First-principles data

Within r2SCAN+U, Cs2 K1 Mn1 O4 (Cmc2_1, No. 36) is found to have a unit cell volume of 719.4 Å³ and a number of atoms in the cell of 32. Within PBE+D4, Bi1 F6 Na1 Rb2 (P4/mmm, No. 123) is found to have a unit cell volume (Z = 1) of 201.6 Å³ and a volume per atom of 20.16 Å³.